Simulation summary

Within DFT (r2SCAN), orthorhombic CuCrHfS4 [Imma] is found to have a largest sphere-integrated spin magnetisation of 2.76 Bohr magnetons and an altermagnetic stabilisation energy, min E_other − min EAM of -28 meV per magnetic atom.